First-principles data

crystal, space group, functional, result
TiPd6Al, P4/mmm, DFT (r2SCAN), unscreened plasma energy of free electrons 3.41 eV; least unscreened plasma energy over polarisations 2.96 eV; lowest plasmon 20.57 eV; sunlight absorbed by an opaque piece 38 %; daylight through a 10 nm film 11 %; width of hyperbolic range 0.00 eV
Ca2Zn6Ga, P-3m1, DFT (r2SCAN), unscreened plasma energy of free electrons 5.29 eV; least unscreened plasma energy over polarisations 5.15 eV; lowest plasmon 12.38 eV; plasmonic quality −ε1/ε2 at 633 nm 1.2; sunlight absorbed by an opaque piece 25 %; daylight through a 10 nm film 25 %
PrNi2Sn2, "I4/mmm, no. 139", DFT (r2SCAN), unscreened plasma energy of free electrons 4.77 eV; least unscreened plasma energy over polarisations 4.42 eV; lowest plasmon 12.85 eV; sunlight absorbed by an opaque piece 48 %; daylight through a 10 nm film 37 %; width of hyperbolic range 0.00 eV
La2Pd6Si, "P-3m1, no. 164", DFT (r2SCAN), unscreened plasma energy of free electrons 3.68 eV; least unscreened plasma energy over polarisations 2.83 eV; lowest plasmon 10.83 eV; sunlight absorbed by an opaque piece 46 %; daylight through a 10 nm film 24 %; width of hyperbolic range 0.00 eV
ZrRh2Zn, "P4/mmm, no. 123", DFT (r2SCAN), unscreened plasma energy of free electrons 3.06 eV; least unscreened plasma energy over polarisations 2.77 eV; lowest plasmon 12.46 eV; sunlight absorbed by an opaque piece 46 %; daylight through a 10 nm film 24 %; width of hyperbolic range 0.00 eV
La3Sc, I4/mmm, DFT (r2SCAN), unscreened plasma energy of free electrons 3.78 eV; least unscreened plasma energy over polarisations 3.55 eV; lowest plasmon 10.24 eV; plasmonic quality −ε1/ε2 at 633 nm 0.70; sunlight absorbed by an opaque piece 28 %; daylight through a 10 nm film 20 %
La4MgRu, "F-43m, no. 216", DFT (r2SCAN), unscreened plasma energy of free electrons 1.29 eV; lowest plasmon 10.19 eV; plasmonic quality −ε1/ε2 at 633 nm 0.41; sunlight absorbed by an opaque piece 35 %; daylight through a 10 nm film 23 %; mean interband ε2 from 800 to 2500 nm 57
LaY2InN, "P4/mmm, no. 123", DFT (r2SCAN), unscreened plasma energy of free electrons 3.04 eV; lowest plasmon 0.60 eV; interband onset 0.64 eV; width of clear window above plasmon 0.04 eV; sunlight absorbed by an opaque piece 50 %; daylight through a 10 nm film 28 %
Mg8Ni2Rh, C2/m, DFT (r2SCAN), unscreened plasma energy of free electrons 4.57 eV; least unscreened plasma energy over polarisations 4.18 eV; lowest plasmon 12.82 eV; plasmonic quality −ε1/ε2 at 633 nm 0.22; sunlight absorbed by an opaque piece 34 %; daylight through a 10 nm film 22 %
SrCaAuSn, "F-43m, no. 216", DFT (r2SCAN), unscreened plasma energy of free electrons 4.46 eV; lowest plasmon 11.13 eV; plasmonic quality −ε1/ε2 at 633 nm 0.25; sunlight absorbed by an opaque piece 43 %; daylight through a 10 nm film 35 %; mean interband ε2 from 800 to 2500 nm 18
La4Ir2Pd, "C2/m, no. 12", DFT (r2SCAN), unscreened plasma energy of free electrons 3.50 eV; least unscreened plasma energy over polarisations 3.33 eV; lowest plasmon 10.64 eV; plasmonic quality −ε1/ε2 at 633 nm 0.05; sunlight absorbed by an opaque piece 49 %; daylight through a 10 nm film 39 %
Zr6RuZn5, "Cmmm, no. 65", DFT (r2SCAN), unscreened plasma energy of free electrons 1.63 eV; least unscreened plasma energy over polarisations 1.39 eV; lowest plasmon 15.13 eV; sunlight absorbed by an opaque piece 43 %; daylight through a 10 nm film 18 %; width of hyperbolic range 0.00 eV